DFT results

When Pd2AuAl (No. 123) is calculated with r2SCAN meta-GGA, the bulk modulus K is 166 GPa.
When Ba2FePtO6 (No. 225) is calculated with r2SCAN+U, the highest NQR transition frequency for O is 2.50 MHz.
We ran HSE06 hybrid DFT on C10H8CaCuO11 (C2/c) and found that its calculated energy band gap is 4.02 eV.
We ran r2SCAN meta-GGA on CuAgAu4 (No. 65) and found that its real part of the dielectric function at 633 nm is -11 and its imaginary part of the relative permittivity at 633 nm is 5.9.
When Pd2PtBi4 (No. 12) is calculated with r2SCAN+rVV10, the width of the hyperbolic region is 0.00 eV and the average interband dielectric loss factor ε″ over the 800–2500 nm band is 56.
When ZnInNS (No. 160) is calculated with HSE06 with spin-orbit coupling where it matters, over all directions, the electron band mass is 0.12 m₀.
We ran r2SCAN+rVV10 on NaTlRuCl6 (No. 5) and found that its effective mass of holes at 9° to the bc-plane normal is 9.1 m₀, its effective mass of holes at 9° to the c-axis is 17 m₀ and its m*h,b is 48 m₀.
When CsAuI4 (No. 15) is calculated with r2SCAN+rVV10, the formation energy from the elements is -0.67 eV atom⁻¹.
When YTa2Ru3 (P4/mmm) is calculated with r2SCAN meta-GGA, the mean Bader atomic volume of yttrium is 15.1 Å^3, the mean Bader atomic volume of tantalum is 13.2 Å^3 and the mean Bader atomic volume of ruthenium is 20.6 Å^3.
When MgY on HfSiO4 is calculated with r2SCAN with HSE06 band edges (remark: a learned potential made the glass; doubtful), the p-type barrier height is 5.17 eV.
When ZrSe3 on PbI2 is calculated with HSE06 with r2SCAN's spin-orbit shift, the calculated band gap Eg of the bottom layer is 2.54 eV and the calculated band gap Eg of the top layer is 1.22 eV.
When amorphous In84Si16 oxide is calculated with r2SCAN+rVV10 (remark: a learned potential made the glass), the phonon heat capacity Cv(500 K) in the harmonic approximation is 0.453 J/g·K and the phonon heat capacity Cv(600 K) in the harmonic approximation is 0.468 J/g·K.
When interstitial Sc in calcite-type ScBO3 (R-3c) (in the growth that favours it most) is calculated with r2SCAN with HSE06 band edges, the defect formation energy at the valence band maximum (q = +3) is -7.43 eV, the defect formation energy at the valence band maximum (q = +2) is -3.09 eV, the defect formation energy at the valence band maximum (q = 0) is 8.00 eV and the defect formation energy at the valence band maximum (q = -1) is 13.57 eV.
When the (101) surface plane of Mn6Ga2C (No. 123) (outermost layer a half-occupied layer of Mn, subsurface MnGa) is calculated with r2SCAN meta-GGA, the outward relaxation of surface Mn atoms relative to the slab center is -0.10 angstrom.
When ordered InAs0.75P0.25 (No. 221) is calculated with HSE06 hybrid DFT, the calculated energy band gap is 0.00 eV.
When Li2SrPuBr8 (No. 2) is calculated with r2SCAN+U, the local magnetic moment on Pu is 4.04 Bohr magnetons.